DFT results

Cs2HgGeCl6 (space group Fm-3m); r2SCAN meta-GGA; r2SCAN band gap without spin-orbit coupling: 0.74 eV
Hf2FeIr (space group Fm-3m); LAK; formation energy from the elements: -0.64 eV atom⁻¹